DFT results

Crystal  Symmetry  Theory  Remark  Result
NaCr3O8  C2/m  r2SCAN+U  -  total magnetic moment per formula unit 0.00 μB
KAlH4 (potassium alanate)  I41/a  HSE06  -  net moment 0.00 μB per formula unit
TiCu3  Pm-3m  PBEsol  -  magnetic moment 0.88 μB/formula unit
rock salt indium nitride  Fm-3m  r2SCAN+rVV10  -  net magnetic moment 0.00 μB per formula unit
Zn2CoS3  I-4m2  r2SCAN+rVV10  -  magnetic moment 0.00 μB/formula unit
MgRuB4  Cmmm  r2SCAN  -  total spin moment 0.00 μB/formula unit
NpTa4O12  I4/mmm  r2SCAN  -  total spin moment 3.00 μB per formula unit
Ba2MnTeO6  P4/mmm  r2SCAN  another spin order may be lower  magnetic moment 4.05 μB/formula unit